Within r²SCAN, Fe5Ni6Pd (Cmmm, no. 65) is found to have a volume of the conventional unit cell of 276.2 Å³ and a number of formula units Z of 2.